First-principles data

r²SCAN predicts that NbRhPd2 in I4/mmm has a C_abs/V of a small sphere in water (400–700 nm) of 6.3 μm²/μm³ and a C_abs/V of a small sphere in water (700–1350 nm) of 2.9 μm²/μm³.

r²SCAN predicts that Ba5Ga2Al3Pb in P-6m2 has a C_abs/V of a small sphere in water (400–700 nm) of 14 μm²/μm³ and a C_abs/V of a small sphere in water (700–1350 nm) of 4.5 μm²/μm³.

r²SCAN gives BaSn2 in I41/amd a C_abs/V of a small sphere in water (400–700 nm) of 18 μm²/μm³ and a C_abs/V of a small sphere in water (700–1350 nm) of 8.5 μm²/μm³.

r²SCAN predicts that Pt6Ga2B in Fm-3m has a C_abs/V of a small sphere in water (400–700 nm) of 11 μm²/μm³ and a C_abs/V of a small sphere in water (700–1350 nm) of 2.0 μm²/μm³.

r²SCAN predicts that CaLaPt8Ga2 in P6/mmm has a C_abs/V of a small sphere in water (400–700 nm) of 15 μm²/μm³ and a C_abs/V of a small sphere in water (700–1350 nm) of 3.3 μm²/μm³.

r²SCAN predicts that Ir6Zn5Ge in Cmmm has a C_abs/V of a small sphere in water (400–700 nm) of 17 μm²/μm³ and a C_abs/V of a small sphere in water (700–1350 nm) of 8.8 μm²/μm³.

r2SCAN+rVV10 gives Ba3Au3As2 in Cmcm a C_abs/V of a small sphere in water (400–700 nm) of 16 μm²/μm³ and a C_abs/V of a small sphere in water (700–1350 nm) of 3.9 μm²/μm³.

r²SCAN gives Ni2ZnAs in P21/c a C_abs/V of a small sphere in water (400–700 nm) of 15 μm²/μm³ and a C_abs/V of a small sphere in water (700–1350 nm) of 5.2 μm²/μm³.

r²SCAN gives Sc6Zn5Ga in Cmmm a C_abs/V of a small sphere in water (400–700 nm) of 16 μm²/μm³ and a C_abs/V of a small sphere in water (700–1350 nm) of 5.0 μm²/μm³.

r²SCAN predicts that Zr4Ni3As8 in P-4m2 has a C_abs/V of a small sphere in water (400–700 nm) of 14 μm²/μm³ and a C_abs/V of a small sphere in water (700–1350 nm) of 4.1 μm²/μm³.

r²SCAN predicts that Y6SnAs3S2 in C2/m has a C_abs/V of a small sphere in water (400–700 nm) of 13 μm²/μm³ and a C_abs/V of a small sphere in water (700–1350 nm) of 10 μm²/μm³.

r²SCAN gives Sc6Ru5Au in Immm a C_abs/V of a small sphere in water (400–700 nm) of 16 μm²/μm³ and a C_abs/V of a small sphere in water (700–1350 nm) of 7.6 μm²/μm³.

r²SCAN predicts that YPd6Au5 in Cmmm has a C_abs/V of a small sphere in water (400–700 nm) of 16 μm²/μm³ and a C_abs/V of a small sphere in water (700–1350 nm) of 5.7 μm²/μm³.

r²SCAN predicts that HfIr4Sn6 in I-42m has a C_abs/V of a small sphere in water (400–700 nm) of 9.3 μm²/μm³ and a C_abs/V of a small sphere in water (700–1350 nm) of 6.4 μm²/μm³.

r²SCAN gives BaCu2Ga3 in P6/mmm a C_abs/V of a small sphere in water (400–700 nm) of 19 μm²/μm³ and a C_abs/V of a small sphere in water (700–1350 nm) of 3.7 μm²/μm³.

r²SCAN gives FeNiGe4 in I4/mcm a C_abs/V of a small sphere in water (400–700 nm) of 10 μm²/μm³ and a C_abs/V of a small sphere in water (700–1350 nm) of 3.2 μm²/μm³.